Computed values

tetragonal Na₂Li₄CoO₄ (sodium lithium cobalt oxide) (P4₂/nmc)
functional: DFT-r2SCAN
remark: the magnetic order is undecided
largest atomic moment: 2.41 μB
magnetisation: 0.30 T